Re-Fe-Al compound ReFe2Al (F-43m)
functional: LDA (VWN)
magnetization M: 0.73 Bohr magnetons per atom

yttrium molybdenum oxide (Y2Mo4O15) (P21/c), O self-interstitial, in the growth that favours it most
functional: r2SCAN with HSE06 band edges
formation energy (charge 0, Fermi level at VBM): 2.17 eV
formation energy (charge -1, Fermi level at VBM): 4.86 eV
formation energy (charge -2, Fermi level at VBM): 8.20 eV

Ca2YMgS4 (P2/m)
functional: DFT-r2SCAN
elastic stiffness constant C11: 130 GPa
elastic stiffness constant C12: 39.8 GPa
elastic stiffness constant C13: 47.2 GPa
elastic stiffness constant C22: 136 GPa
elastic stiffness constant C23: 48.5 GPa
elastic stiffness constant C33: 127 GPa

tantalum niobium vanadium oxide (TaNb3V4O20) (Pm), free holes
functional: r2SCAN + SOC
Seebeck coefficient at 300 K and a carrier concentration of 1e+18 cm⁻³: 683 uV/K
Seebeck coefficient at 300 K and a carrier concentration of 1e+19 cm⁻³: 484 uV/K
Seebeck coefficient at 300 K and a carrier concentration of 1e+20 cm⁻³: 288 uV/K
Seebeck coefficient at 300 K and a carrier concentration of 1e+21 cm⁻³: 106 uV/K

Ba3As2P (P-62m), neutral H interstitial, 36-atom cell, from the pure elements
functional: PET-OMat-S (machine-learned potential)
energy of formation: 0.23 eV

lanthanum indium germanide (La2InGe) (Amm2), neutral In-on-La antisite defect (next to 3 Ge and 4 In), 28-atom cell, from the pure elements
functional: DFT-HSE06
remark: doubtful: it includes the strain energy of another functional's geometry
energy of formation: 1.42 eV

barium platinum copper antimonide (Ba2PtCuSb2) (P-6m2)
functional: DFT-HSE06
heat of formation: -0.99 eV/atom

yttrium indium telluride (Y6InTe5) (C2/m)
functional: r2SCAN+rVV10
D(EF): 0.42 per eV per atom

GeNb3S6 (P63/mcm)
functional: HSE06 + SOC
intrinsic electrical conductivity divided by the relaxation time at 300 K: 130 ×10¹⁸ per Ω m s
intrinsic electrical conductivity divided by the relaxation time at 600 K: 130 ×10¹⁸ per Ω m s
intrinsic electrical conductivity divided by the relaxation time at 900 K: 130 ×10¹⁸ per Ω m s

TaSi2P4 (R3m)
functional: r2SCAN+rVV10
heat of formation: -0.37 eV/atom

AgTlSnCl5F (P1)
functional: B3PW91
calculated lowest direct bandgap: 4.089 eV

Ga2Al2PAs3 (R3m), on the lattice of In2Al2PAs3
functional: DFT-HSE06
calculated energy gap: 1.23 eV

potassium rhodium oxide (KRhO3) (R-3)
functional: DFT-r2SCAN
mean atomic volume: 14.4 Å³ per atom

silver zinc vanadium oxide (AgZnVO4) (I-4), -0.8% biaxial strain in the (100) plane
functional: DFT-PBEsol
frequency of the lowest Γ-point optical mode (negative values denote imaginary frequencies): 58.42 cm⁻¹

silver chromium zirconium sulfide (AgCrZrS4) (Imma)
functional: DFT-r2SCAN
me* (DOS): 0.57 mₑ
effective density of states in the conduction band at 300 K: 1.1e+19 cm^-3
energy separation to the next conduction band of the same spin: 0.02 eV
effective mass (holes): 0.98 mₑ
DOS effective mass m*_DOS (holes): 1.3 mₑ
NV (300 K): 3.9e+19 cm^-3

Ag2MgGeO4 (I-4)
functional: DFT-r2SCAN
magnetization M: 0.00 Bohr magnetons per atom